First-principles data

We ran r2SCAN meta-GGA on Sc on Hf's site next to Ta on Hf's site in monoclinic HfO2 [P21/c] and found that its lowest energy found relative to the nearest pair (charge 0, 4.54 Å apart) is 0.12 eV.